Simulation summary

monoclinic HfO2 in P21/c, N on O's site next to interstitial F | HSE06 (remark: N_O–F_i(+3) can rearrange into a lower defect; the host may rearrange around N_O–F_i(+3); N_O–F_i(+2) can rearrange into a lower defect; the host may rearrange around N_O–F_i(+2); N_O–F_i can rearrange into a lower defect) | (3+/2+) level relative to the valence band maximum: 1.49 eV | (3+/2+) level's depth below the conduction band minimum: 4.20 eV
PbNa$_{2}$I$_{4}$ in #65, hydrogen at an interstitial site | DD-RSH-CAM (remark: further charges may be stable) | (+/-) level relative to the valence band maximum: 2.24 eV | (+/-) level's depth below the conduction band minimum: 2.15 eV
3R β-copper(I) thiocyanate, hydrogen at an interstitial site | DD-RSH-CAM | (+/0) level relative to the valence band maximum: 1.09 eV | (+/0) level's depth below the conduction band minimum: 3.60 eV | (0/-) level relative to the valence band maximum: 2.05 eV | (0/-) level's depth below the conduction band minimum: 2.64 eV
wurtzite zinc selenide, substitutional copper on the zinc site | r2SCAN with HSE06 band edges (remark: further charges may be stable) | (0/-) level relative to the valence band maximum: 1.10 eV | (0/-) level's depth below the conduction band minimum: 1.35 eV; vs experimental value: ZnSe (F-43m): defect level above the valence band 0.6 eV (for Cu, acceptor, Zn site), defect level below the conduction band 1.98 eV (single crystal, for Cu, acceptor, Cu on Zn site, singly negative to neutral)
C18H18Br2N2 in P21/c, S on N's site | DD-RSH-CAM | (+/0) level relative to the valence band maximum: 2.08 eV | (+/0) level's depth below the conduction band minimum: 3.67 eV | (0/-) level relative to the valence band maximum: 5.16 eV | (0/-) level's depth below the conduction band minimum: 0.59 eV
GeSi$_{3}$ in #115, germanium vacancy | r2SCAN with HSE06 band edges | (0/-) level relative to the valence band maximum: 0.71 eV | (0/-) level's depth below the conduction band minimum: 0.22 eV
orthorhombic Ba2SiO4 in Pnma, K on Ba's site, site 4c at 0.34 0.25 0.92 | r2SCAN with HSE06 band edges (remark: further charges may be stable) | (0/-) level relative to the valence band maximum: 1.12 eV | (0/-) level's depth below the conduction band minimum: 5.30 eV
Bi$_{2}$O$_{6}$S in #15, hydrogen at an interstitial site | HSE06 | (+/-) level relative to the valence band maximum: 3.26 eV | (+/-) level's depth below the conduction band minimum: 0.77 eV
4H-silicon carbide in #186, substitutional vanadium on the silicon site paired with substitutional beryllium on the silicon site | HSE06 (remark: at or just beyond a band edge in HSE06) | (2-/3-) level relative to the valence band maximum: 3.18 eV | (2-/3-) level's depth below the conduction band minimum: -0.04 eV
Ag10Si3S11 in P-1, interstitial Ag | HSE06 | (+/0) level relative to the valence band maximum: 1.98 eV | (+/0) level's depth below the conduction band minimum: 0.03 eV
BeSeO$_{3}$·H$_{2}$O in #19, substitutional nitrogen on the oxygen site, site 4a at 0.09 0.09 0.08 | r2SCAN with HSE06 band edges | (+/0) level relative to the valence band maximum: 0.41 eV | (+/0) level's depth below the conduction band minimum: 6.17 eV | (0/-) level relative to the valence band maximum: 2.30 eV | (0/-) level's depth below the conduction band minimum: 4.28 eV
Sr$_{3}$TeS$_{2}$ in #71, substitutional fluorine on the tellurium site | HSE06 | (+/0) level relative to the valence band maximum: 2.40 eV | (+/0) level's depth below the conduction band minimum: 0.24 eV
cadmium pyroborate in #2, substitutional lithium on the cadmium site, site 2i at 0.23 0.35 0.09 | HSE06 (remark: further charges may be stable) | (0/-) level relative to the valence band maximum: 0.78 eV | (0/-) level's depth below the conduction band minimum: 3.57 eV
AgK$_{2}$Sb in #63, substitutional nickel on the silver site | HSE06 | (+/0) level relative to the valence band maximum: 0.05 eV | (+/0) level's depth below the conduction band minimum: 1.64 eV
zincblende boron nitride, substitutional sulfur on the nitrogen site paired with substitutional carbon on the nitrogen site | PBE0 | (+/0) level relative to the valence band maximum: 0.93 eV
cinnabar mercury telluride, substitutional indium on the mercury site | HSE06 | (+/0) level relative to the valence band maximum: 0.95 eV | (+/0) level's depth below the conduction band minimum: 0.00 eV
HgMgSe$_{2}$ in #156, substitutional lithium on the magnesium site | DD-RSH-CAM | (+/0) level relative to the valence band maximum: 0.02 eV | (+/0) level's depth below the conduction band minimum: 1.61 eV | (0/-) level relative to the valence band maximum: 0.06 eV | (0/-) level's depth below the conduction band minimum: 1.56 eV
TiCa$_{2}$O$_{4}$ in #62, titanium self-interstitial | DD-RSH-CAM (remark: further charges may be stable) | (4+/3+) level relative to the valence band maximum: 2.88 eV | (4+/3+) level's depth below the conduction band minimum: 4.77 eV | (3+/2+) level relative to the valence band maximum: 4.78 eV | (3+/2+) level's depth below the conduction band minimum: 2.87 eV | (2+/+) level relative to the valence band maximum: 5.79 eV | (2+/+) level's depth below the conduction band minimum: 1.86 eV
ZnCdSe$_{2}$ in #156, hydrogen at an interstitial site | HSE06 | (+/-) level relative to the valence band maximum: 1.58 eV | (+/-) level's depth below the conduction band minimum: 0.18 eV
Ba3(PO4)2 in R-3m, Cl on O's site, site 6c at 0 0 0.33 | HSE06 | (+/-) level relative to the valence band maximum: 4.58 eV | (+/-) level's depth below the conduction band minimum: 2.42 eV
Li$_{2}$HPO$_{3}$·H$_{2}$O in #14, substitutional magnesium on the lithium site, site 4e at 0.19 0.68 0.61 | r2SCAN+rVV10 with HSE06 band edges | (+/-) level relative to the valence band maximum: 5.05 eV | (+/-) level's depth below the conduction band minimum: 2.86 eV
InBiS$_{3}$ in #11, sulfur-on-bismuth antisite | r2SCAN+rVV10 with HSE06 band edges | (0/-) level relative to the valence band maximum: 0.95 eV | (0/-) level's depth below the conduction band minimum: 1.02 eV
Mg$_{2}$Na$_{14}$Te$_{9}$ in #147, tellurium vacancy, site 1a at 0 0 0 | r2SCAN+rVV10 with HSE06 band edges (remark: further charges may be stable) | (2+/+) level relative to the valence band maximum: 1.55 eV | (2+/+) level's depth below the conduction band minimum: 1.48 eV | (+/0) level relative to the valence band maximum: 2.26 eV | (+/0) level's depth below the conduction band minimum: 0.77 eV
HfZrO4 in Pc, W on Hf's site next to a vacancy of Hf, an ordered alloy | HSE06 (remark: W_Hf–v_Hf(-4) may not be converged; W_Hf–v_Hf(-5) may not be converged; W_Hf–v_Hf can rearrange into a lower defect; a level of W_Hf–v_Hf may be missing) | (4-/5-) level relative to the valence band maximum: 5.12 eV | (4-/5-) level's depth below the conduction band minimum: 0.46 eV
Ta$_{4}$Ag$_{2}$O$_{11}$ in #167, hydrogen at an interstitial site | DD-RSH-CAM | (+/-) level relative to the valence band maximum: 4.23 eV | (+/-) level's depth below the conduction band minimum: 0.87 eV
ZnMg$_{3}$O$_{4}$ in #123, substitutional aluminum on the magnesium site, site 1a at 0 0 0 | HSE06 | (+/0) level relative to the valence band maximum: 4.49 eV | (+/0) level's depth below the conduction band minimum: 0.03 eV
Ba$_{6}$SrZrB$_{6}$O$_{18}$ in #148, boron vacancy | HSE06 | (-/3-) level relative to the valence band maximum: 2.99 eV | (-/3-) level's depth below the conduction band minimum: 2.89 eV
Zn$_{4}$CdTe$_{4}$S in #44, substitutional fluorine on the tellurium site, site 4d at 0 0.3 0.3 | r2SCAN+rVV10 with HSE06 band edges | (+/-) level relative to the valence band maximum: 1.29 eV | (+/-) level's depth below the conduction band minimum: 0.73 eV
Heusler Ru2TiSn in Fm-3m, B on Sn's site | r2SCAN with HSE06 band edges | (0/-) level relative to the valence band maximum: 0.00 eV | (0/-) level's depth below the conduction band minimum: 0.67 eV
PtAs2 in Pa-3, Ge on As's site | HSE06 | (0/-) level relative to the valence band maximum: 0.00 eV | (0/-) level's depth below the conduction band minimum: 0.61 eV
MgCa$_{5}$Te$_{6}$ in #12, substitutional neodymium on the calcium site, site 4g at 0 0.33 0 | r2SCAN+rVV10 with HSE06 band edges (remark: 4f levels left out) | (+/0) level relative to the valence band maximum: 2.16 eV | (+/0) level's depth below the conduction band minimum: 0.21 eV
BiSb3O9 in P21/m, Sn on Bi's site | r2SCAN with HSE06 band edges | (+/0) level relative to the valence band maximum: 2.20 eV | (+/0) level's depth below the conduction band minimum: 1.48 eV | (0/-) level relative to the valence band maximum: 2.27 eV | (0/-) level's depth below the conduction band minimum: 1.42 eV